First-principles data

- Zn2Ag2Eu (I4/mmm, #139): SevenNet-l3i5 (machine-learned potential) unit cell volume (10 atoms) 213.9 Å³, volume per atom 21.39 Å³